Calculated properties

Q: What does r2SCAN+rVV10 give for Cs3CdBr6 (cesium cadmium bromide) (Cmc2_1)?
A: The g(E_F) is 0.046 per eV per atom.

Q: What does LDA give for a (11-20)-oriented surface of Sc3Sb2S (P-3m1) (d_slab = 3.9 Å) (remark: doubtful: it includes the strain energy of another functional's geometry)?
A: The specific surface energy is 1.09 J/m2.